Simulation summary

Ti2Pd2Sn (space group R-3m) / PBEsol+DMFT / electronic heat capacity coefficient γ: 22.410 mJ/(mol K²)